{"formula": "PtNbS2Se2", "sg": "Pm, #6", "xc": "rVV10", "unit cell volume (Z = 1) [Å³]": 128.0}
{"formula": "In3GaSb4", "sg": "I-42m", "xc": "PBEsol", "cell volume [Å³]": 528.0, "number of formula units Z": 2}